First-principles data

Within r2SCAN+rVV10, Ba₆PI₃Br₂ (space group C2/m, #12) is found to have a principal EFG component V_zz at the P site of 0.26 ×10²¹ V/m², a η_Q(P) of 0.83, a principal EFG component V_zz at the Br site of 0.16 ×10²¹ V/m², a η_Q(Br) of 0.98, a magnitude of e²qQ/h at the Br site of 1.21 MHz and a position of the highest-frequency peak in the bromine NQR spectrum of 0.695 MHz. Sn₃As₄ (space group P4̄3m, #215) (temperature: 900, bands: hse06, carriers: holes, doping: 19) was studied in phonons at Γ and the response to a field (r2SCAN), where its static permittivity entered in the AMSET transport calculation equals 17.0 and its effective PO phonon energy ħω_PO equals 24 meV. Within DFT-r2SCAN, L12 PtPd₃ is found to have an average spin moment per Pd atom including induced moments of 0.30 μB and an average spin moment per Pt atom including induced moments of 0.35 μB. Within DFT-r2SCAN, La2Y2Ag (space group I4/mmm) is found to have an absorption cross section per particle volume (C_abs/V) for a small sphere immersed in water, 400 to 700 nm of 18 μm²/μm³ and an absorption cross section per particle volume (C_abs/V) for a small sphere immersed in water, 700 to 1350 nm of 4.9 μm²/μm³. SnZnK₂F₆ (space group R3̄, #148) was studied in DFT-r2SCAN, where its principal EFG component V_zz at the K site equals 1.06 ×10²¹ V/m², its η_Q(K) equals 0.00, its magnitude of e²qQ/h at the K site equals 1.55 MHz, its position of the highest-frequency peak in the potassium NQR spectrum equals 0.775 MHz, its principal EFG component V_zz at the Zn site equals 0.33 ×10²¹ V/m² and its η_Q(Zn) equals 0.00. Within DFT-r2SCAN, GaHf₆As₂ (space group P6̄2m, #189) is found to have an ε_2 at 0.5 eV excluding the intraband (Drude) term of 39, an ε_2 at 0.75 eV excluding the intraband (Drude) term of 34, an ε_2 at 1 eV excluding the intraband (Drude) term of 26, an ε_2 at 1.25 eV excluding the intraband (Drude) term of 26, an ε_2 at 1.5 eV excluding the intraband (Drude) term of 27 and an ε_2 at 2 eV excluding the intraband (Drude) term of 31. Ag₅Pd₂ (space group C2/m, #12) was studied in DFT-r2SCAN, where its elastic constant C11 equals 177 GPa, its elastic constant C12 equals 111 GPa, its elastic constant C13 equals 85.9 GPa, its elastic constant C22 equals 154 GPa, its elastic constant C23 equals 108 GPa and its elastic constant C33 equals 179 GPa. HfY (space group P6̄m2, #187) was studied in DFT-r2SCAN, where its bare conduction-electron plasma energy E_p equals 3.45 eV, its minimum principal-axis bare plasma energy ħω_p,min equals 3.39 eV, its lowest-energy plasmon equals 7.80 eV, its solar absorptance of an opaque sample equals 44 %, its light transmittance τ_v of a 10 nm layer equals 19 % and its hyperbolic window width equals 0.00 eV. Within DFT-r2SCAN, an isolated Si impurity in CaBe2Ge2-type Pd₂SrSb₂ (remark: it replaces Sb; with a chemical potential of -0.63 eV for the replaced atom) is found to have an enthalpy of solution from the pure element of -0.41 eV. Within r2SCAN+rVV10, TeO3 (space group R32) is found to have an E_form of -0.98 eV per atom. Experimentally, TeO3 (R-3c) has a formation enthalpy of -348 kJ/mol (298 K). A Ho-on-Ta antisite in holmium tantalate (space group C2/c, #15) was studied in r2SCAN with HSE06 band edges (remark: further charges may be stable), where its E_ZPL (electron capture, initial charge -1) equals 4.13 eV, its Franck–Condon relaxation energy on electron trapping by the -1 charge state equals 1.11 eV, its mean phonon energy ħω for electron capture at q = -1 equals 47 meV, its lower limit on the Huang–Rhys factor for electron capture by a center of charge -1 equals 23.8, its classical energy barrier to non-radiative electron capture by the defect in charge state -1 equals 2.05 eV and its photoluminescence peak energy for radiative recombination of a conduction-band electron with the defect in charge state -1 equals 3.02 eV. Within DFT-r2SCAN, AlY₃O (space group Pm3̄m, #221) is found to have a K_0 of 89 GPa. Within DFT (LDA), Pt₂Nb₃ (space group I4/mmm, #139) is found to have a density of states N(E) averaged over approximately E_F ± 0.2 eV of 0.724 states/eV per atom. Hg3NCl3 (space group Pm) was studied in HISS+SOC, where its V/N equals 24.9 Å3/atom. Within DFT-r2SCAN, Ir₆Mg₅Si (space group Immm, #71) is found to have a hyperbolic window width of 0.00 eV and an average imaginary part of the interband relative permittivity (800–2500 nm) of 19. IrPdO4 (space group Cmmm) was studied in DFT-r2SCAN (remark: without LO-TO splitting), where its ω_max(Γ) equals 726 cm-1.